DFT results

| formula | symmetry | functional | result |
|---|---|---|---|
| Pb₂PdBr₆ | P2₁/c, monoclinic | r2SCAN+rVV10 | cell volume 523.3 Å³; number of formula units Z 2; volume per atom 29.07 Å³ |
| CsHoS₂ | R3̄m, rhombohedral | r2SCAN+rVV10 | conventional cell volume (hexagonal axes, Z = 3) 339.1 Å³ |
| Al₅PAs₃Sb | Imm2, orthorhombic | PET-OMAD-S (machine-learned potential) | volume of the conventional unit cell 469.9 Å³; number of atoms in the cell 20 |
| Co₂ZrSi₂ | I4/mmm, tetragonal | PET-OMAD-S (machine-learned potential) | conventional cell volume (Z = 2) 131.4 Å³ |
| Ag₂InAlSe₂S₂ | C2, monoclinic | r2SCAN meta-GGA | volume of the unit cell 391.7 Å³; number of formula units Z 2 |
| tetragonal TiH₂ | - | LAK | volume of the unit cell 43.71 Å³; number of formula units Z 2; volume per atom 7.286 Å³ |
| TaRu | P4/nmm, tetragonal | HSE06 hybrid DFT | unit cell volume 63.37 Å³; number of atoms in the cell 4 |
| Cs₂Hg₃C₂₂ | Cmcm, orthorhombic | r2SCAN meta-GGA | cell volume V (Z = 4) 1528 Å³; volume per atom 14.15 Å³ |
| V₃SiC | Pnma, orthorhombic | PET-OMAD-S (machine-learned potential) | cell volume 224.5 Å³; number of atoms in the cell 20; volume per atom 11.23 Å³ |
| YScTaNbO₈ | P2, monoclinic | DFT (PBEsol) | unit cell volume (Z = 1) 143.6 Å³ |
| LiOsO₃ | R3̄c, rhombohedral | DFT (PBEsol) | volume of the conventional unit cell (hexagonal axes) 291.9 Å³; number of atoms in the cell 30 |
| HfTiNb₈ | Cmmm, orthorhombic | DFT (PBEsol) | unit cell volume (20 atoms) 354.5 Å³ |
| W3TaGeSi7 | Cm | PET-OMat-S (machine-learned potential) | unit-cell volume (Z = 2) 339.3 Å³; volume per atom 14.14 Å³ |
| CeRuH5 | Immm | r2SCAN meta-GGA | cell volume (Z = 2) 127.7 Å³; volume per atom 9.120 Å³ |
| Be₅Si₂N₆ | C2, monoclinic | HSE06 hybrid DFT | cell volume V 795.6 Å³; number of atoms in the cell 104; volume per atom 7.650 Å³ |
| BaMn₄FeGe₃ | P4/mmm, tetragonal | r2SCAN meta-GGA | unit cell volume (9 atoms) 167.9 Å³ |
| Hf₃Se₄ | C2/m, monoclinic | r2SCAN meta-GGA | unit-cell volume 307.2 Å³; number of formula units Z 2; volume per atom 21.94 Å³ |
| Ag2GaAlSe4 | I-4 | r2SCAN meta-GGA | unit cell volume (16 atoms) 395.8 Å³ |
| Ti₂N₂S | I4/mmm, tetragonal | SG4 | unit-cell volume (Z = 2) 163.9 Å³ |
| HfV₄Si₃ | I4/mcm, tetragonal | DFT (PBEsol) | unit cell volume (32 atoms) 443.4 Å³ |
| Zr₄Ir₇Sn₆ | Im3̄m, cubic | DFT (PBE) | unit-cell volume 638.5 Å³; number of atoms in the cell 34 |
| BaZnSi₃ | I4mm, tetragonal | HSE06 hybrid DFT | unit cell volume (Z = 2) 205.5 Å³; volume per atom 20.55 Å³ |
| Ba₂YGaTe₅ | Cmc2₁, orthorhombic | r2SCAN meta-GGA | conventional cell volume 1308 Å³; number of formula units Z 4 |
| Rb6BiAs | P4/mmm | DFT-LDA | unit cell volume 297.1 Å³; number of atoms in the cell 8 |
| TiZrCN | R3m, rhombohedral | HSE06 hybrid DFT | volume of the unit cell (hexagonal axes) 132.3 Å³; number of atoms in the cell 12 |
| LaCu2In | Fm-3m | DFT (PBE) | conventional cell volume 329.0 Å³; number of formula units Z 4 |
| CsKRb₂Mg₄P₄ | I4mm, tetragonal | AM05 | unit-cell volume 647.8 Å³; number of atoms in the cell 24 |
| SnS₂ | P2₁/c, monoclinic | HSE06+D3 | unit-cell volume 352.1 Å³; number of formula units Z 4; volume per atom 29.34 Å³ |
| RbCeO₂(OH) | Pmma, orthorhombic | r2SCAN+rVV10 | unit cell volume 186.0 Å³; number of atoms in the cell 12 |
| Pd₂ZnAl | Fm3̄m, cubic | r2SCAN meta-GGA | unit cell volume (Z = 4) 224.6 Å³ |
| Sc₃TiZn₄ | P4/mmm, tetragonal | DFT (PBEsol) | unit cell volume 137.4 Å³; number of formula units Z 1 |
| AcPt₂B | P6₂22, hexagonal | r2SCAN meta-GGA | unit cell volume 227.3 Å³; number of formula units Z 3 |